Ir3B2 (Fdd2) by Eliashberg theory (on r²SCAN's linear response, with PBEsol's spin-orbit correction) -> linear specific heat coefficient γel (r2SCAN, incl. any SOC correction) 10.46 mJ/(mol K²), anisotropic Eliashberg Tc (r2SCAN, with any spin-orbit correction) 2.6 K, λ 0.56, isotropic Eliashberg Tc 2.1 K, r2SCAN Fermi-surface spread of the superconducting gap Δk, including any spin-orbit correction 50 %, r2SCAN London penetration depth λL in the clean limit, including any SOC correction 73 nm
MgNbB4 (P6/mmm), spin-orbit: if heavy by r²SCAN with the coupling to phonons -> linear specific heat coefficient γel (r2SCAN, incl. any SOC correction) 6.12 mJ/(mol K²)
K3In4Bi4 (Immm) by Eliashberg theory (on r²SCAN's linear response, with PBEsol's spin-orbit correction) -> linear specific heat coefficient γel (r2SCAN, incl. any SOC correction) 15.97 mJ/(mol K²), anisotropic Eliashberg Tc (r2SCAN, with any spin-orbit correction) 2.6 K, λ 0.97, isotropic Eliashberg Tc 2.4 K, r2SCAN London penetration depth λL in the clean limit, including any SOC correction 100 nm, intrinsic coherence length ξ0 (r²SCAN, SOC-corrected where applicable) 155 nm
MgB (R-3m) by r²SCAN with the coupling to phonons -> linear specific heat coefficient γel (r2SCAN, incl. any SOC correction) 1.54 mJ/(mol K²)
Y2NiAlGe5 (Amm2) by r²SCAN with the coupling to phonons -> linear specific heat coefficient γel (r2SCAN, incl. any SOC correction) 12.92 mJ/(mol K²)
Pd2BeSi (P21), spin-orbit: if heavy by r²SCAN with the coupling to phonons -> linear specific heat coefficient γel (r2SCAN, incl. any SOC correction) 2.51 mJ/(mol K²)
Tc5Si3 (P4/mmm) by r²SCAN with the coupling to phonons -> linear specific heat coefficient γel (r2SCAN, incl. any SOC correction) 11.94 mJ/(mol K²)
BaRh2Zn3 (Cmcm) by r²SCAN with the coupling to phonons -> linear specific heat coefficient γel (r2SCAN, incl. any SOC correction) 7.31 mJ/(mol K²)
CsAgSn3 (I4mm) by Eliashberg theory (on r²SCAN's linear response, with PBEsol's spin-orbit correction) -> linear specific heat coefficient γel (r2SCAN, incl. any SOC correction) 8.90 mJ/(mol K²), anisotropic Eliashberg Tc (r2SCAN, with any spin-orbit correction) 2.2 K, electron-phonon mass enhancement parameter λ at the r2SCAN level, after any spin-orbit coupling correction 0.68, isotropic Eliashberg Tc (r2SCAN, SOC-corrected where applicable) 2.0 K, r2SCAN London penetration depth λL in the clean limit, including any SOC correction 61 nm, intrinsic coherence length ξ0 (r²SCAN, SOC-corrected where applicable) 271 nm
Ti4GaAl5 (P4/m), spin-orbit: if heavy by r²SCAN with the coupling to phonons -> linear specific heat coefficient γel (r2SCAN, incl. any SOC correction) 17.26 mJ/(mol K²)
ZrSi2-type hafnium disilicide by Eliashberg theory (on r²SCAN's linear response, with PBEsol's spin-orbit correction) -> linear specific heat coefficient γel (r2SCAN, incl. any SOC correction) 1.95 mJ/(mol K²), anisotropic Eliashberg Tc (r2SCAN, with any spin-orbit correction) 0.0 K, λ 0.26, isotropic Eliashberg Tc 0.0 K, r2SCAN λ⟨ω²⟩ with spin-orbit correction where applied 232 meV², α²F-weighted log-average phonon energy from r2SCAN, including any correction for SOC 23.7 meV
La2InH (P4/nmm), spin-orbit: if heavy by r²SCAN with the coupling to phonons (remark: relaxed again to a volume 9% larger than its try's) -> linear specific heat coefficient γel (r2SCAN, incl. any SOC correction) 4.20 mJ/(mol K²)
IrGa4Al (I4/mcm) by Eliashberg theory (on r²SCAN's linear response, with PBEsol's spin-orbit correction) -> linear specific heat coefficient γel (r2SCAN, incl. any SOC correction) 11.74 mJ/(mol K²), anisotropic Eliashberg Tc (r2SCAN, with any spin-orbit correction) 8.8 K, electron-phonon mass enhancement parameter λ at the r2SCAN level, after any spin-orbit coupling correction 0.99, isotropic Eliashberg Tc (r2SCAN, SOC-corrected where applicable) 8.5 K, r2SCAN Fermi-surface spread of the superconducting gap Δk, including any spin-orbit correction 37 %, r2SCAN London penetration depth λL in the clean limit, including any SOC correction 88 nm
TaW3 (Fm-3m) by Eliashberg theory (on r²SCAN's linear response, with PBEsol's spin-orbit correction) -> linear specific heat coefficient γel (r2SCAN, incl. any SOC correction) 4.11 mJ/(mol K²), anisotropic Eliashberg Tc (r2SCAN, with any spin-orbit correction) 0.0 K, λ 0.18, isotropic Eliashberg Tc 0.0 K, r2SCAN λ⟨ω²⟩ with spin-orbit correction where applied 74 meV², α²F-weighted log-average phonon energy from r2SCAN, including any correction for SOC 18.3 meV
Y2Nb2C3 (C2/m) by r²SCAN with the coupling to phonons -> linear specific heat coefficient γel (r2SCAN, incl. any SOC correction) 9.08 mJ/(mol K²)
Zr5NbC6 (C2/m) by r²SCAN with the coupling to phonons -> linear specific heat coefficient γel (r2SCAN, incl. any SOC correction) 6.97 mJ/(mol K²)